CaSbAs<sub>2</sub> (P-1), (001) slab; r2SCAN+rVV10; valence band maximum below the vacuum level: 3.64 eV